Calculated properties

According to Stillinger-Weber (force field), β-HgS (F-43m) has a conventional cell volume (Z = 4) of 201.0 Å³ and a volume per atom of 25.13 Å³.

At the r²SCAN+SOC level, TaSn (P2_13) shows a conventional cell volume of 159.1 Å³, a number of atoms in the cell of 8 and a volume per atom of 19.88 Å³.

At the r²SCAN+rVV10 level, Tl3CeBr2Cl6 (P2/m) shows a conventional cell volume (24 atoms) of 801.4 Å³.

At the r²SCAN+rVV10 level, Cs3NaPb7O16 (Cmcm) shows a conventional cell volume of 2195 Å³, a number of formula units Z of 4 and a volume per atom of 20.32 Å³.

According to r2SCAN, Sc3Co2Ga9 (Immm) has a conventional cell volume (Z = 2) of 440.7 Å³.

According to PBEsol, Al4P3As (I-42m) has a conventional cell volume (16 atoms) of 336.7 Å³.

According to r2SCAN, W4Al3B4 (Immm) has a conventional cell volume of 249.0 Å³ and a number of atoms in the cell of 22.

At the PET-OMat-S+D3(BJ) (machine-learned potential) level, WSSe (P-3m1) shows a conventional cell volume (Z = 2) of 112.8 Å³ and a volume per atom of 18.80 Å³.